First-principles data

- NpIn2Cl6 (No. 136): r2SCAN+rVV10 shifted to the HSE06 gap zero-frequency electronic refractive index 1.96, optical dielectric constant 3.83, refractive index n (λ = 589 nm) 2.16, Δn (long-wavelength limit) 0.031, birefringence at a wavelength of 589 nm 0.035, direct-transition absorption onset at α = 1 × 10⁴ cm⁻¹ 1.98 eV
- Cs2SnS3 (C2/m): r2SCAN+rVV10 shifted to the HSE06 gap zero-frequency electronic refractive index 1.97, optical dielectric constant 3.89, refractive index n (λ = 589 nm) 2.05, Δn (long-wavelength limit) 0.112, birefringence at a wavelength of 589 nm 0.133, Abbe number 17
- C23H16S (P-1): r2SCAN+rVV10 shifted to the HSE06 gap zero-frequency electronic refractive index 1.97, optical dielectric constant 3.87, refractive index n (λ = 589 nm) 2.08, Δn (long-wavelength limit) 0.546, birefringence at a wavelength of 589 nm 0.695, Abbe number 9.2
- Hf2CN4 (No. 164): r2SCAN shifted to the HSE06 gap zero-frequency electronic refractive index 2.39, optical dielectric constant 5.72, refractive index n (λ = 589 nm) 2.47, Δn (long-wavelength limit) 0.343, birefringence at a wavelength of 589 nm 0.386, Abbe number 24
- LaZnF5 (C2/c): r2SCAN shifted to the HSE06 gap zero-frequency electronic refractive index 1.47, optical dielectric constant 2.17, refractive index n (λ = 589 nm) 1.48, Δn (long-wavelength limit) 0.017, birefringence at a wavelength of 589 nm 0.018, Abbe number 85
- alpha-ZrNI (No. 59): r2SCAN+rVV10 shifted to the HSE06 gap zero-frequency electronic refractive index 2.44, optical dielectric constant 5.96, refractive index n (λ = 589 nm) 2.61, Δn (long-wavelength limit) 0.279, birefringence at a wavelength of 589 nm 0.381, direct-transition absorption onset at α = 1 × 10⁴ cm⁻¹ 2.41 eV
- K4Cm2(CO3)3F4 (C2): r2SCAN shifted to the HSE06 gap zero-frequency electronic refractive index 1.58, optical dielectric constant 2.50, refractive index n (λ = 589 nm) 1.59, Δn (long-wavelength limit) 0.109, birefringence at a wavelength of 589 nm 0.115, Abbe number 71
- Zr2Ac2O7 (No. 227): r2SCAN shifted to the HSE06 gap zero-frequency electronic refractive index 2.01, optical dielectric constant 4.05, refractive index n (λ = 589 nm) 2.05, Abbe number 41, direct-transition absorption onset at α = 1 × 10⁴ cm⁻¹ 6.12 eV, calculated offset of the absorption onset above the band gap 0.38 eV
- InCuIrNb (No. 216): r2SCAN shifted to the HSE06 gap zero-frequency electronic refractive index 4.96, optical dielectric constant 24.6, refractive index n (λ = 589 nm) 6.99, direct-transition absorption onset at α = 1 × 10⁴ cm⁻¹ 1.51 eV, calculated offset of the absorption onset above the band gap 0.78 eV, direct-transition absorption onset at α = 10 × 10⁴ cm⁻¹ 1.53 eV
- Bi2BaF12 (No. 2): r2SCAN+rVV10 shifted to the HSE06 gap zero-frequency electronic refractive index 1.62, optical dielectric constant 2.62, refractive index n (λ = 589 nm) 1.64, Δn (long-wavelength limit) 0.028, birefringence at a wavelength of 589 nm 0.030, Abbe number 38
- C6H12Ga4O18P6 (No. 2): r2SCAN+rVV10 shifted to the HSE06 gap zero-frequency electronic refractive index 1.63, optical dielectric constant 2.65, refractive index n (λ = 589 nm) 1.64, Δn (long-wavelength limit) 0.011, birefringence at a wavelength of 589 nm 0.012, Abbe number 69
- Co3Sr2O8 (No. 2): r2SCAN+U shifted to the HSE06 gap zero-frequency electronic refractive index 2.43, optical dielectric constant 5.89, refractive index n (λ = 589 nm) 2.66, Δn (long-wavelength limit) 0.311, birefringence at a wavelength of 589 nm 0.422, direct-transition absorption onset at α = 1 × 10⁴ cm⁻¹ 2.69 eV
- C4H5N2O3P (No. 14): r2SCAN+rVV10 shifted to the HSE06 gap zero-frequency electronic refractive index 1.68, optical dielectric constant 2.82, refractive index n (λ = 589 nm) 1.71, Δn (long-wavelength limit) 0.285, birefringence at a wavelength of 589 nm 0.316, Abbe number 32
- FeBaF4 (No. 36): r2SCAN+U shifted to the HSE06 gap zero-frequency electronic refractive index 1.56, optical dielectric constant 2.42, refractive index n (λ = 589 nm) 1.57, Δn (long-wavelength limit) 0.021, birefringence at a wavelength of 589 nm 0.023, Abbe number 69
- InAt (Cmcm): r2SCAN shifted to the HSE06 gap with spin–orbit coupling zero-frequency electronic refractive index 3.63, optical dielectric constant 13.2, refractive index n (λ = 589 nm) 4.50, Δn (long-wavelength limit) 0.255, birefringence at a wavelength of 589 nm 0.341, direct-transition absorption onset at α = 1 × 10⁴ cm⁻¹ 0.80 eV
- Fe2CrP3O12 (No. 167): r2SCAN+U shifted to the HSE06 gap zero-frequency electronic refractive index 1.83, optical dielectric constant 3.33, refractive index n (λ = 589 nm) 1.87, Δn (long-wavelength limit) 0.020, birefringence at a wavelength of 589 nm 0.016, Abbe number 22
- Nb2TeS3 (No. 6): r2SCAN+rVV10 shifted to the HSE06 gap zero-frequency electronic refractive index 4.93, optical dielectric constant 24.3, refractive index n (λ = 589 nm) 3.03, Δn (long-wavelength limit) 2.553, birefringence at a wavelength of 589 nm 0.530, direct-transition absorption onset at α = 1 × 10⁴ cm⁻¹ 0.60 eV
- Hf2SeS3 (No. 164): r2SCAN+rVV10 shifted to the HSE06 gap zero-frequency electronic refractive index 2.86, optical dielectric constant 8.19, refractive index n (λ = 589 nm) 3.31, Δn (long-wavelength limit) 0.402, birefringence at a wavelength of 589 nm 0.562, direct-transition absorption onset at α = 1 × 10⁴ cm⁻¹ 1.78 eV
- V3Cl8 (C2/m): r2SCAN+U+rVV10 shifted to the HSE06 gap zero-frequency electronic refractive index 2.46, optical dielectric constant 6.04, refractive index n (λ = 589 nm) 1.77, Δn (long-wavelength limit) 0.854, birefringence at a wavelength of 589 nm 0.404, direct-transition absorption onset at α = 1 × 10⁴ cm⁻¹ 1.10 eV
- Cu2BiLaO2Se2 (No. 99): r2SCAN shifted to the HSE06 gap with spin–orbit coupling zero-frequency electronic refractive index 3.22, optical dielectric constant 10.4, refractive index n (λ = 589 nm) 3.46, Δn (long-wavelength limit) 0.247, birefringence at a wavelength of 589 nm 0.272, direct-transition absorption onset at α = 1 × 10⁴ cm⁻¹ 0.84 eV
- ScAuSrTe3 (No. 63): r2SCAN+rVV10 shifted to the HSE06 gap zero-frequency electronic refractive index 3.21, optical dielectric constant 10.3, refractive index n (λ = 589 nm) 4.02, Δn (long-wavelength limit) 0.218, birefringence at a wavelength of 589 nm 0.803, direct-transition absorption onset at α = 1 × 10⁴ cm⁻¹ 1.15 eV
- BiLaCs2S4 (No. 10): r2SCAN shifted to the HSE06 gap with spin–orbit coupling zero-frequency electronic refractive index 2.47, optical dielectric constant 6.11, refractive index n (λ = 589 nm) 2.75, Δn (long-wavelength limit) 0.180, birefringence at a wavelength of 589 nm 0.297, direct-transition absorption onset at α = 1 × 10⁴ cm⁻¹ 2.46 eV
- FrZnCmS3 (Cmcm): r2SCAN+rVV10 shifted to the HSE06 gap zero-frequency electronic refractive index 2.22, optical dielectric constant 4.91, refractive index n (λ = 589 nm) 2.32, Δn (long-wavelength limit) 0.112, birefringence at a wavelength of 589 nm 0.136, Abbe number 16
- NpYLi2O6 (No. 148): r2SCAN shifted to the HSE06 gap zero-frequency electronic refractive index 2.08, optical dielectric constant 4.31, refractive index n (λ = 589 nm) 2.15, Δn (long-wavelength limit) 0.033, birefringence at a wavelength of 589 nm 0.044, Abbe number 17